{"compound": "Sn3AlLa4", "space_group": "Pmm2", "method": "r²SCAN", "ΔE_hull [meV atom⁻¹]": 39, "E_coh [eV atom⁻¹]": 4.45, "total DOS at the Fermi energy [per eV per atom]": 0.52, "unenhanced Sommerfeld coefficient γ [mJ/(mol K²)]": 9.68, "ρ_calc [g/cm3]": 6.15, "formation energy E_f calculated with spin–orbit coupling (SOC) [eV atom⁻¹]": -0.820}
{"compound": "Zn6Cu5Ni", "space_group": "Cmmm", "method": "r²SCAN", "ΔE_hull [meV atom⁻¹]": 6, "E_coh [eV atom⁻¹]": 2.87, "total DOS at the Fermi energy [per eV per atom]": 0.28, "unenhanced Sommerfeld coefficient γ [mJ/(mol K²)]": 7.8, "ρ_calc [g/cm3]": 8.66}
{"compound": "Sr2ZnSnN", "space_group": "P21/m", "method": "r2SCAN+rVV10", "ΔE_hull [meV atom⁻¹]": 30, "E_coh [eV atom⁻¹]": 3.47, "total DOS at the Fermi energy [per eV per atom]": 0.41, "unenhanced Sommerfeld coefficient γ [mJ/(mol K²)]": 4.90, "ρ_calc [g/cm3]": 4.94, "formation energy E_f calculated with spin–orbit coupling (SOC) [eV atom⁻¹]": -0.709}
{"compound": "Ca2Rh4PtSb3", "space_group": "P-4m2", "method": "r²SCAN", "ΔE_hull [meV atom⁻¹]": 95, "E_coh [eV atom⁻¹]": 4.61, "total DOS at the Fermi energy [per eV per atom]": 0.76, "unenhanced Sommerfeld coefficient γ [mJ/(mol K²)]": 17.9, "ρ_calc [g/cm3]": 8.59, "formation energy E_f calculated with spin–orbit coupling (SOC) [eV atom⁻¹]": -0.677}